When PbTe (P63/mmc) is calculated with DFT-LDA, the unit cell volume is 130.7 Å³, the number of atoms in the cell is 4 and the volume per atom is 32.69 Å³.